Computed values

phonons alone in PBEsol, at 300 K gives MAX-phase Ti₂GaC an electron λ_mfp(300 K) of 12.5 nm. r2SCAN predicts that B2 LuAu has an elastic tensor component C44 of 46.33 GPa, a Drude plasma energy ħω_p averaged over directions of 6.218 eV, a directionally averaged resistivity–mean free path product of 11.04 10⁻¹⁶ Ω m², a ν_VRH of 0.322, a polycrystalline P-wave velocity of 3.373 km/s and a polycrystalline shear wave velocity of 1.730 km/s. G0W0@r²SCAN predicts that KPH₂ (space group Imm2, No. 44) has a lowest direct r2SCAN+G0W0 bandgap of 4.34 eV and a difference between the direct and fundamental band gaps (G0W0 from r2SCAN) of 0.00 eV. r2SCAN gives Rh2HfSn (space group Fm-3m) a ρ of 12.43 g/cm³, an energy of cohesion of 5.93 eV atom⁻¹ and an electronic DOS g(E_F) of 0.75 per eV per atom. r²SCAN+D4 gives (POCl₃)(Cl₂) (space group P2₁/m, No. 11) a calculated E_gap of 3.4 eV. PET-OMAD-S (machine-learned potential) predicts that PbTiSe₃ (space group P4mm, No. 99) has a cell volume per atom of 26 A^3/atom. r²SCAN+rVV10 gives Mo2Pb9S4 (space group P-3m1) a cell volume per atom of 25 A^3/atom. PBE+D3 gives CuAu-ordered GaAlAs₂ a lowest ω_opt(Γ) (< 0 if imaginary) of 84.54 cm⁻¹. r²SCAN+rVV10 gives PbBiO₂F (space group P4/nmm, No. 129) a heat of formation of -1.7 eV atom⁻¹. r2SCAN gives NaZn₂AlTe₄ (space group I-4, No. 82) a heat of formation of -0.6 eV atom⁻¹. PBE+D3 gives Ga₃PAs₂ (space group Imm2, No. 44) a heat of formation of -0.4 eV atom⁻¹. r2SCAN gives RhBe₂Zn (space group Fm-3m, No. 225) a magnetic moment per atom of 0.0 μ_B/atom. r²SCAN+U predicts that InVF₆ (space group Imma, No. 74) has a heat of formation of -3.0 eV atom⁻¹. r2SCAN gives Lu₄IrAu₃ (space group Im-3m, No. 229) a ρ of 14.87 g/cm³, an energy of cohesion of 5.25 eV atom⁻¹ and an electronic DOS g(E_F) of 0.52 per eV per atom. r²SCAN+rVV10 gives RuPo₂ (space group P-31m, No. 162) a shear elastic modulus of 59 GPa and a modulus of elasticity in tension of 148 GPa. r²SCAN+U (U by linear response) gives KMnPdF5 (space group Amm2) (element: Pd) an electronic band gap from r²SCAN with its own on-site U and no intersite V of 3.95 eV.